Simulation summary

Within DFT-r2SCAN, La2Bi2Ti3O12 (No. 7) is found to have a density of 7.04 g cm⁻³, a ΔE vs. competing phases of -16 meV/atom and a cohesive energy of 6.19 eV per atom.